Within r2SCAN, Ac3Cu2CmO8 [P4mm, No. 99] is found to have a total magnetic moment of 0.00 μB per formula unit.